First-principles data

* Mg2Cd3S3Te2 in R3m, (11-20) surface, 6.4 Å film: sX-LDA (remark: doubtful: it includes the strain energy of another functional's geometry) surface energy 0.44 J/m²
* FeCuLaCaO5 (102) in P4mm, no. 99: r2SCAN+U (remark: may be polar) surface energy 1.00 J/m²
* NiPdCo4 (11-20) in P3m1, no. 156, film thickness 3.8 Å: PET-OMat-S (machine-learned potential) surface energy 2.20 J/m²
* Ba2Hg6ScCr3Os4O24 in R-3, (11-20) surface: r2SCAN+rVV10 surface energy 1.32 J/m²
* LaTiO2N (LTON) in I212121, no. 24, (101)-oriented surface: r2SCAN surface energy 1.48 J/m²
* InSb2Se3S3 in P-3m1, (11-21) surface: r2SCAN+rVV10 surface energy 0.40 J/m²
* GaAgAuSc (110) in F-43m, no. 216, film thickness 6.9 Å: TM (remark: doubtful: it includes the strain energy of another functional's geometry) surface energy 1.38 J/m²
* Zn2AgBa (11-20) in R3m, no. 160, film thickness 6.7 Å: HISS (remark: doubtful: it includes the strain energy of another functional's geometry) surface energy 0.62 J/m²
* WTaN2 (110) in Cmc21, no. 36, film thickness 8.1 Å: BEEF-vdW (remark: doubtful: it includes the strain energy of another functional's geometry) surface energy 2.15 J/m²
* Al5In4Be4LiSi6N20 (100) in Pc, no. 7: r2SCAN (remark: may be polar) surface energy 2.21 J/m²
* Al2CoY (010) in Cmcm, no. 63, without spin polarization: r2SCAN+rVV10 surface energy 1.44 J/m²
* Hf3Se4 (001) in C2/m, no. 12, film thickness 11.8 Å: r2SCAN surface energy 1.33 J/m²